First-principles data

## BiOI on GaS
r2SCAN+rVV10 results
binding energy: 11.8 meV/Å²
spacing: 3.61 Å
interface dipole: -0.00859 eV

## vertical MoTeS/PtTeS heterostructure of monolayers
r2SCAN+rVV10 results
binding energy: 16.89 meV/Å²
spacing: 3.217 Å
interface dipole: -0.123 eV

## vertical CF/WSe2 heterostructure of monolayers
r2SCAN+rVV10 results
binding energy: 15.2 meV/Å²
spacing: 3.14 Å

## vertical HfSSe/WTe2 heterostructure of monolayers
r2SCAN+rVV10 results
remark: unreliable, as it has next to no gap
binding energy: 15.8 meV/Å²
spacing: 3.66 Å
interface dipole: 0.156 eV

## vertical SnS2/CdPSe3 heterostructure of monolayers
r2SCAN+rVV10 results
binding energy: 12.26 meV/Å²
spacing: 3.496 Å
interface dipole: 0.034 eV

## vertical MoxW1−xTe2 (x = 0.5)/HfS2 heterostructure of monolayers
r2SCAN+rVV10 results
remark: unreliable, as it has next to no gap
binding energy: 15.76 meV/Å²
spacing: 3.60 Å
interface dipole: -0.161 eV

## In2Se3-tet on PtSTe
r2SCAN+rVV10 results
binding energy: 13.33 meV/Å²
spacing: 3.692 Å
interface dipole: 0.028 eV

## vertical ZrSe2/PtS2 heterostructure of monolayers
r2SCAN+rVV10 results
binding energy: 14.27 meV/Å²
spacing: 3.365 Å
interface dipole: 0.014 eV